crystal & space group & case & theory & remark & result & experiment \\
\hline
cubic FeCsO$_2$ & - & - & r2SCAN+U & - & magnetic moment 0.00 μB/atom & - \\
PbTeO$_3$ & P4$_1$ & - & DFT (r2SCAN) & signs depend on the cell's orientation & second-harmonic coefficient (d31) -0.97 pm/V; second-harmonic coefficient (d33) -0.48 pm/V & - \\
TaSmO$_4$ & C2/c & - & DFT (r2SCAN) & 4f levels left out & calculated band gap 4.60 eV & optical gap = 3.68 eV (diffuse reflectance) \\
Sn replacing Si at the interface between C49-TiSi$_2$(010) and Si(001) & - & 1.69×10¹⁴ per cm² & hybrid DFT (HSE06) & an idealized interface; the same calculation in r2SCAN failed its lab check & electron barrier 0.65 eV; hole barrier 0.50 eV & - \\